Q: What does r²SCAN, from the optical spectrum give for cubic triniobium tin?
A: The Drude plasma energy ħω_p is 3.61 eV.